First-principles data

## WTa(001) surface in C2/m, terminated by a half layer of Ta, with Ta and W beneath
r2SCAN results
surface formation energy: 3.38 J/m²

## Tl2PbBiIn3S8 in C2/m, (100) surface
r2SCAN results
surface formation energy: 0.39 J/m²

## Ga2Cu3Ca(20-21) surface in P6/mmm
r2SCAN results
surface formation energy: 1.07 J/m²

## TiZnAg2Te4(001) surface in I-42m
r2SCAN results
remark: may be polar
surface formation energy: 0.73 J/m²

## L12 AlFe3(221) surface
r2SCAN results
surface formation energy: 2.40 J/m²

## BiNbTi2(211) surface in P42/mmc
LDA results
surface formation energy: 1.61 J/m²

## Be2CaSrO4(100) surface in I-4
r²SCAN+rVV10 results
remark: perhaps lowered by a distortion
surface formation energy: 0.87 J/m²

## AlCo4Fe(11-2) surface in C2/m
r2SCAN results
surface formation energy: 2.37 J/m²

## Al5Mn3Y4(10-10) surface in P-6m2
r2SCAN results
surface formation energy: 1.26 J/m²

## Li2SnO6H6(011) surface in P21/c, terminated by a half layer of H, with Li beneath
r2SCAN results
surface formation energy: 0.37 J/m²

## TaCu3Te2S2(310) surface in Cmm2
r2SCAN results
surface formation energy: 0.56 J/m²

## AlLuO3(21-30) surface in P63cm
r2SCAN results
surface formation energy: 1.18 J/m²